DFT results

Formula; Space group; System; Theory; Result
AgCuHgGeSe4; I-4; -; r²SCAN+rVV10; "phonon entropy at 50 K 72.0 J/(mol K); phonon entropy at 100 K 152.8 J/(mol K); phonon entropy at 200 K 267.2 J/(mol K); phonon entropy at 298 K 341.6 J/(mol K); phonon entropy at 600 K 478.4 J/(mol K); phonon entropy at 1000 K 579.2 J/(mol K)"
trigonal Rh3NiGa2; P-3m1; under +2.25% shear between [0001] and [11-20]; PBEsol+DMFT; Sommerfeld parameter γ 26.682 mJ/(mol K²)
cubic Y6Pt13Ga4; Im-3m; -; DFT-r2SCAN; "phonon entropy at 50 K 131 J/(mol K); phonon entropy at 100 K 373 J/(mol K); phonon entropy at 200 K 713 J/(mol K); phonon entropy at 298 K 929 J/(mol K); phonon entropy at 600 K 1322 J/(mol K); phonon entropy at 1000 K 1615 J/(mol K)"
orthorhombic TiWCN; Amm2; -; PBEsol+DMFT; Sommerfeld parameter γ 6.504 mJ/(mol K²)
orthorhombic Fe5Ge; Cmmm; -; DFT-r2SCAN; "formation energy relative to the convex hull 30 meV/atom; cohesive energy E_c 4.57 eV atom⁻¹; DOS at the Fermi level 0.54 per eV per atom; γ_band 7.68 mJ/(mol K²); density 8.05 g/cc"
Sc2TiZn3; P4/mmm; -; DFT-r2SCAN; "formation energy relative to the convex hull 21 meV/atom; cohesive energy E_c 3.20 eV atom⁻¹; DOS at the Fermi level 0.54 per eV per atom; γ_band 7.62 mJ/(mol K²); density 5.30 g/cc"
tetragonal TiFe2Sn; P4/mmm; -; PBEsol+DMFT; Sommerfeld parameter γ 2.088 mJ/(mol K²)
orthorhombic Ta6VRu5; Cmmm; -; DFT-r2SCAN; "formation energy relative to the convex hull 25 meV/atom; cohesive energy E_c 7.38 eV atom⁻¹; DOS at the Fermi level 0.66 per eV per atom; γ_band 18.7 mJ/(mol K²); density 14.56 g/cc; spin-orbit-corrected formation energy per atom -0.397 eV atom⁻¹"